Calculated properties

EAM (force field) run on ZrCoCu2 (#139) (remark: doubtful: it relaxed to a cell whose proportions differ from the given one's by over 8%) finished: volume = 13.5 Å^3/atom
r2SCAN+rVV10 run on molybdenum(111)/monolayer MoSi2N4 finished: work of adhesion W_adh for rigid separation = 0.516 J/m², interfacial spacing = 2.67 Å, WF of the contact = 4.10 eV, vacuum level (VL) shift due to the added sheet = -0.640 eV
PBEsol+DMFT at 600 K with a fixed double counting, paramagnetic run on MnFe4 (Fmmm) finished: paramagnetic DMFT band gap = 0.0 eV, maximum DMFT instantaneous local moment √⟨m_z²⟩ = 3.16 μ_B, DMFT local moment m_loc on long timescales = 2.74 μ_B
r2SCAN with HSE06 band edges run on Cr3Ga/SiGe(110) (remark: this method failed its lab check) finished: n-type Schottky barrier height = 0.47 eV, p-type Schottky barrier height = 0.56 eV
PBEsol+D3(BJ) run on Mg2BeTe3 (#9) finished: mh* (harmonic average over directions) = 0.406 mₑ
r2SCAN run on Y2Au2Pb (#136) finished: Fermi-level density of states g(EF) in the presence of SOC = 0.28 per eV per atom
r2SCAN run on CaCoRhGe2 (#119) finished: logarithmic derivative of the magnetic moment with respect to volume = 14.9, bulk modulus (K) = 99.7 GPa
r2SCAN run on Ti4Co3Zn (#47) finished: logarithmic derivative of the magnetic moment with respect to volume = 2.09, bulk modulus (K) = 147 GPa
r2SCAN run on ordered Ni2Ge0.5Si0.5 (#62) finished: volume = 11.5 Å^3/atom
r2SCAN + spin-orbit coupling run on IrBi2 (#14), mobile electrons (remark: The undoped crystal's own electrons and holes change the coefficient by 10 μV/K or more up to 10¹⁹ per cm³ at 300 K, up to 10²⁰ at 600 K and up to 10²⁰ at 900 K, and the second set's often at heavier doping and lower temperature too. Those values, of which some even have their sign reversed, hang on the overlap, and on giving electrons and holes the same relaxation time. HSE06 gives these bands a gap of 0.07 eV) finished: S (600 K, doping 1e+18 cm⁻³) = 12 μV K⁻¹, S (600 K, doping 1e+19 cm⁻³) = -4 μV K⁻¹, S (600 K, doping 1e+20 cm⁻³) = -108 μV K⁻¹, S (600 K, doping 1e+21 cm⁻³) = -87 μV K⁻¹
r2SCAN+rVV10 run on ZrSiTe4 (Cmc21), at 300 K finished: phonon thermal conductivity along the a axis = 8.7 W m⁻¹ K⁻¹, lattice contribution to the b-axis thermal conductivity = 1.2 W m⁻¹ K⁻¹, lattice thermal conductivity κl in the c direction = 3.0 W m⁻¹ K⁻¹
r2SCAN run on Y5Mg4Au (#123) finished: elastic stiffness C11 = 75.1 GPa, elastic stiffness C12 = 40.5 GPa, elastic stiffness C13 = 41.2 GPa, elastic stiffness C33 = 60.2 GPa, elastic stiffness C44 = 40.9 GPa, elastic stiffness C66 = 40.7 GPa